DFT results

PBEsol run on ZnPd3Sc2Si4 in P-4m2 finished: conventional cell volume = 156.9 Å³, number of formula units Z = 1, volume per atom = 15.69 Å³
r²SCAN run on LuN in F-43m finished: unit cell volume = 132.9 Å³, number of formula units Z = 4, volume per atom = 16.61 Å³
r²SCAN run on YLa5Sb6 in C2/m finished: unit-cell volume = 825.5 Å³, number of formula units Z = 2
rev-vdW-DF2 run on rock-salt SnSe in Fm-3m finished: cell volume V = 227.1 Å³, number of atoms in the cell = 8
PBE run on wurtzite AlSb in P63mc finished: cell volume V = 121.0 Å³, number of atoms in the cell = 4, volume per atom = 30.24 Å³
HSE06 run on LiTaTe2 in P63/mmc finished: conventional cell volume (Z = 2) = 178.1 Å³, volume per atom = 22.26 Å³
PET-MAD-S 1.6 (machine-learned potential) run on MgZn3O4 in Amm2 finished: conventional cell volume = 197.1 Å³, number of formula units Z = 2
PET-OMAD-S (machine-learned potential) run on TiTaN in P31m finished: unit-cell volume = 112.5 Å³, number of formula units Z = 3, volume per atom = 12.50 Å³
PBEsol run on LiZnP in F-43m finished: cell volume V = 182.7 Å³, number of formula units Z = 4, volume per atom = 15.22 Å³
r²SCAN run on CdBeSe2 in P-4m2 finished: volume of the conventional unit cell (Z = 1) = 90.08 Å³
r²SCAN+rVV10 run on Cd3PCl3 in P-3m1 finished: conventional cell volume = 358.3 Å³, number of formula units Z = 2, volume per atom = 25.59 Å³
HSE06+D3 run on TlIn3O8H5F in Pmn21 finished: volume of the conventional unit cell (36 atoms) = 367.2 Å³, volume per atom = 10.20 Å³
MACE-MPA-0 (machine-learned potential) run on SnSr2O4 in Pbam finished: unit cell volume = 214.5 Å³, number of atoms in the cell = 14, volume per atom = 15.32 Å³
RPBE run on Bi12SiO20 in I23 finished: conventional cell volume = 1142 Å³, number of atoms in the cell = 66, volume per atom = 17.31 Å³
r²SCAN+rVV10 run on Sc2NbZn in P4/mmm finished: cell volume V (4 atoms) = 77.30 Å³
PBE run on PbSi5Ge6 in P3m1 finished: unit cell volume (Z = 1) = 281.6 Å³, volume per atom = 23.47 Å³
r²SCAN run on Al5As3P2 in R3m finished: volume of the unit cell (hexagonal axes) = 657.6 Å³, number of formula units Z = 3
GFN1-xTB (tight binding) run on Ni2Co2PtSi10 in R3m (remark: doubtful: it relaxed to a cell whose proportions differ from the given one's by over 8%) finished: cell volume (hexagonal axes) = 701.5 Å³, number of formula units Z = 3
PBEsol run on Fe8Ni2In3Ga in Pm finished: conventional cell volume = 181.3 Å³, number of atoms in the cell = 14
GFN1-xTB (tight binding) run on Ti2SeS in Imm2 finished: unit cell volume (8 atoms) = 134.1 Å³, volume per atom = 16.77 Å³
HSE06 run on orthorhombic ScLaO3 finished: unit cell volume (Z = 4) = 265.0 Å³
r²SCAN+rVV10 run on In2ZnI4 in P21 finished: unit cell volume (14 atoms) = 534.0 Å³
PBEsol+D3(BJ) run on Mg2CaP2 in P-3m1 finished: volume of the unit cell = 102.8 Å³, number of formula units Z = 1
r²SCAN run on VPd12Te3 in P4/mmm finished: conventional cell volume (16 atoms) = 261.0 Å³